r2SCAN+rVV10 with HSE06 band edges run on monoclinic barium hexathiohypodiphosphate in P21/c, monoclinic, F_{S}, 4e site, x = 0.14, y = 0.21, z = 0.96, in the growth limit that most favours the defect (remark: further charges may be stable) finished: energy of defect formation with the Fermi level at the gap centre = 1.44 eV
r2SCAN+rVV10 run on cubic ZnSc2Te4 in Fd-3m, cubic finished: Zn 3d electron count per atom (filled states) = 10, normalized first moment of the occupied Zn 3d projected density of states about EF = -7.36 eV, Sc 3d electron count per atom (filled states) = 1.7, normalized first moment of the occupied Sc 3d projected density of states about EF = -2.36 eV, Te 5s electron count per atom (filled states) = 1.8, normalized first moment of the occupied Te 5s projected density of states about EF = -11.02 eV
r2SCAN+U+rVV10 run on triclinic TlHgV2Br8 in P1, triclinic finished: electron DOS effective mass = 2.0 mₑ, effective density of states for electrons at T = 300 K = 6.9e+19 cm^-3, CB1–CB2 separation within the CBM spin channel = 0.87 eV, spin splitting between the conduction band edges = 1.88 eV, mh = 1.9 mₑ, mdh* = 2.0 mₑ
DFT-r2SCAN run on orthorhombic Mg2Pd3Zn3 in Pmmm, orthorhombic finished: CIELAB lightness L* = 86, CIELAB a* = 4, yellowness (b*) = 22, CIELAB chroma C* = 23
HSE12s run on Ti4Zr4CN in C2/m finished: calculated band gap Eg = 0.00 eV
DFT-HSE06 run on tetragonal AgCd2AlS4 in I-42m, tetragonal, (101) surface plane, top layer half a layer of Ag, then S, from the bulk band edges finished: E_vac − E_CBM = 4.19 eV
DFT-HSE06 run on monoclinic IGZO in P2/m, monoclinic, Hf_{In}–Sn_{In} center, ordered alloy finished: association energy for Fermi energy at the valence band edge (positive means attraction) = -0.27 eV, association energy for Fermi energy at mid-gap (positive means attraction) = -0.27 eV, association energy for Fermi energy at the conduction band edge (positive means attraction) = -0.27 eV, association energy for neutral pair from neutral constituents (positive means attraction) = -0.27 eV
PBEsol+DMFT run on hexagonal BaRh3Zn2 in P6/mmm, hexagonal, under biaxial strain of -2.4% in the (0001) plane finished: max. long-lived d moment (PM state) = 0.156 Bohr magnetons, maximum instantaneous local moment of a d shell = 1.099 Bohr magnetons, mass enhancement factor = 1.284
DFT-r2SCAN run on 6H-cadmium(II) iodide in P3m1, trigonal finished: powder d_eff = 1.59 pm/V, max. d_SHG (all polarizations parallel) = 1.90 pm/V, Miller's delta = 0.028 pm/V
HSE06 + SOC run on interface of Ge with GaAsSb (Sb fraction 0.1875), pseudomorphic on GaAs(110) finished: VBO (Ge relative to GaAs0.8125Sb0.1875) = 0.269 eV, calculated energy gap of Ge = 0.711 eV, calculated energy gap of GaAs0.8125Sb0.1875 = 1.04 eV
r2SCAN and r2SCAN+rVV10 run on tetragonal Ag2CuVTe4 in P-42m, tetragonal finished: highest polar LO phonon frequency = 277 cm^-1
DFT-r2SCAN run on cubic Cr2Rh in Fd-3m, cubic finished: incompressibility = 271 GPa